According to r²SCAN+U, Li2 Ni3 O8 Sb1 [R-3, #148] has a sizes of spin moments (with spin-orbit coupling, Ni) of 0.98 μB and a net spin moment (with spin-orbit coupling) of 3.00 μB per formula unit.
At the DFT (r2SCAN) level, Cu1 Pt2 Rh3 [C2/m, #12] shows a sizes of spin moments (with spin-orbit coupling, Pt) of 0.16 μB and a net spin moment (with spin-orbit coupling) of 1.94 μB per formula unit.
At the r²SCAN+U level, Mg2 Mn1 O6 W1 [P2_1/c, #14] shows a sizes of spin moments (with spin-orbit coupling, Mn) of 4.06 μB.
At the r²SCAN+rVV10 level, Pu1 S6 Tl3 Y2 [C2/m, #12] shows a sizes of spin moments (with spin-orbit coupling, Pu) of 4.52 μB.
According to r²SCAN+U, Co1 Gd2 O14 Po2 S2 [P-1, #2] has a sizes of spin moments (with spin-orbit coupling, Gd) of 6.82 μB, a sizes of spin moments (with spin-orbit coupling, Co) of 2.57 μB and a net spin moment (with spin-orbit coupling) of 3.00 μB per formula unit.
At the r²SCAN+rVV10 level, Ni1 Te3 Tl1 U1 [Cmcm, #63] shows a sizes of spin moments (with spin-orbit coupling, Ni) of 0.71 μB and a sizes of spin moments (with spin-orbit coupling, U) of 1.98 μB.
At the DFT (r2SCAN) level, Mn3Au11 [C2/m] shows a sizes of spin moments (with spin-orbit coupling, Mn) of 4.29 μB.
At the r²SCAN+U+rVV10 level, Cl6 Hg1 Mn1 [R-3m, #166] shows a sizes of spin moments (with spin-orbit coupling, Mn) of 3.20 μB.
At the DFT (r2SCAN) level, Ba2 Np1 O6 Y1 [C2/m, #12] shows a sizes of spin moments (with spin-orbit coupling, Np) of 1.69 μB.
According to r²SCAN+rVV10, Gd1 Li1 Po2 [R-3m, #166] has a sizes of spin moments (with spin-orbit coupling, Gd) of 7.01 μB.
According to DFT (r2SCAN), Ba1 Eu1 K1 O6 W1 [F-43m, #216] has a sizes of spin moments (with spin-orbit coupling, Eu) of 5.88 μB and a net spin moment (with spin-orbit coupling) of 5.98 μB per formula unit.
At the r²SCAN+U level, Cs1 F5 U1 [Imma, #74] shows a sizes of spin moments (with spin-orbit coupling, U) of 1.55 μB.
According to r²SCAN+U, Eu1 O12 Sr1 W4 [Pmm2, #25] has a sizes of spin moments (with spin-orbit coupling, Eu) of 6.64 μB and a net spin moment (with spin-orbit coupling) of 5.96 μB per formula unit.
According to DFT (r2SCAN), Co7 W1 [Fm-3m, #225] has a sizes of spin moments (with spin-orbit coupling, W) of 0.38 μB and a net spin moment (with spin-orbit coupling) of 8.84 μB per formula unit.
According to r²SCAN+U+rVV10, Br4 Fe1 Ra1 [I4_122, #98] has a sizes of spin moments (with spin-orbit coupling, Fe) of 3.55 μB.
According to DFT (r2SCAN), S7 Sn2 U2 [Imm2, #44] has a sizes of spin moments (with spin-orbit coupling, U) of 1.18 μB.
According to r²SCAN+U, Cr2 F11 K1 Ra2 [I4/mmm, #139] has a sizes of spin moments (with spin-orbit coupling, Cr) of 2.37 μB.
At the DFT (r2SCAN) level, F7 Pu1 Tc1 [P2_1, #4] shows a sizes of spin moments (with spin-orbit coupling, Pu) of 4.15 μB, a sizes of spin moments (with spin-orbit coupling, Tc) of 1.65 μB and a net spin moment (with spin-orbit coupling) of 1.86 μB per formula unit.
According to DFT (r2SCAN), Fe2 Ir1 Pt1 [Cmmm, #65] has a sizes of spin moments (with spin-orbit coupling, Fe) of 3.29 μB.
According to DFT (r2SCAN), Ir1 Ni1 Rh4 [C2/c, #15] has a sizes of spin moments (with spin-orbit coupling, Ni) of 0.89 μB, a sizes of spin moments (with spin-orbit coupling, Ir) of 0.17 μB and a net spin moment (with spin-orbit coupling) of 2.33 μB per formula unit.
At the r²SCAN+rVV10 level, Cs4 La3 Se8 U1 [R-3m, #166] shows a sizes of spin moments (with spin-orbit coupling, U) of 2.59 μB.
At the r²SCAN+U level, TlCu(SO4)2 [P-3] shows a sizes of spin moments (with spin-orbit coupling, Cu) of 1.02 μB and a net spin moment (with spin-orbit coupling) of 2.00 μB per formula unit.
At the DFT (r2SCAN) level, Ta2 Te4 Ti1 [C2/m, #12] shows a sizes of spin moments (with spin-orbit coupling, Ti) of 1.22 μB.
At the DFT (r2SCAN) level, Cu1 Pd4 Pt7 [P-3m1, #164] shows a sizes of spin moments (with spin-orbit coupling, Pd) of 0.00 μB, a sizes of spin moments (with spin-orbit coupling, Pt) of 0.00 μB and a net spin moment (with spin-orbit coupling) of 0.00 μB per formula unit.